Al(SCN)S in Pmn21, No. 31 by r2SCAN+rVV10 -> minimum optical vibrational frequency 39 1/cm, highest phonon frequency at Γ with the non-analytical term correction 2171 1/cm, total width Δω of the hyperbolic spectral ranges 251 1/cm, lowest polar phonon frequency 52 1/cm
TlBaSe2 in I-42m, No. 121 by r2SCAN+rVV10 -> minimum optical vibrational frequency 34 1/cm, highest phonon frequency at Γ with the non-analytical term correction 173 1/cm